DFT results

1. LaFe2Ni3 (P6/mmm): r2SCAN resistivity × MFP, worst axis 23.0 ×10⁻¹⁶ Ω m², transport spin polarization 58 %
2. SrHfPd2 (No. 123), (110)-oriented surface, film thickness 4.8 Å: optB88-vdW workfunction 2.40 eV
3. Ca2GeP2 (No. 36): r2SCAN (remark: elastically unstable) elastic stiffness C44 31.0 GPa, elastic stiffness C55 32.8 GPa, elastic stiffness C66 -22.7 GPa
4. Sr2La2CoW2O12 (No. 166): r²SCAN+U absolute local spin moment on Co including SOC 2.58 μB, total spin moment M_spin with spin–orbit coupling (SOC) 3.00 μB per formula unit
5. MgB2O4 (C2/c): SevenNet-l3i5 (machine-learned potential) lowest zone-center optical phonon frequency (negative if imaginary) 216.5 cm-1
6. ZnMoTeO6 (No. 18), (013)-oriented surface, top layer half a plane of O, then half a plane of Te, O (out of ZnO2), half a plane of O, Mo, O, O, half a plane of O, ZnO (out of ZnO2), half a plane of Te, ZnO2, half a plane of O and Mo, from the bulk band edges: r²SCAN+rVV10 E_vac − E_CBM 3.81 eV
7. hexagonal Na3P (P63/mmc), electrons: HSE06 with spin–orbit coupling S (900 K, doping 1e+18 cm⁻³) -387 μV K⁻¹, S (900 K, doping 1e+19 cm⁻³) -202 μV K⁻¹, S (900 K, doping 1e+20 cm⁻³) -73 μV K⁻¹
8. LaNiCuSi2 (No. 129): PBEsol+DMFT theoretical band gap 0.00 eV
9. Fe4TeSe3 (No. 38): r²SCAN+rVV10 E_form -0.31 eV/atom
10. W2SSe2Te (No. 156), under biaxial strain of -0.8% in the (0001) plane: HSEsol theoretical minimum direct energy gap 1.436 eV
11. Fe3Cu4Ga (No. 123), lattice parameters set to Fe3Co4Ga values: r2SCAN density of states within about 0.2 eV of the Fermi energy 0.568 states/eV per atom, spin polarization near EF -51.80 %, maximum spin magnetic moment on a single atom 2.986 μB
12. AuGaGe (No. 216): r2SCAN reflectance at 450 nm 72 %, reflectance at 550 nm 70 %, reflectance at 633 nm 64 %, reflectance at 650 nm 63 %
13. Nd2ScSi2 (No. 127): r2SCAN ε″ (interband, 3 eV) 10, ε″ (interband, 5 eV) 11
14. Sr3P4 (No. 43): r²SCAN and r²SCAN+rVV10 static dielectric constant ε0 14.3
15. Hf2V2Si3 (No. 14), (320)-oriented surface: r2SCAN specific surface energy 2.37 J m⁻²
16. GaAl3O6 (No. 8): r2SCAN E_form -2.99 eV/atom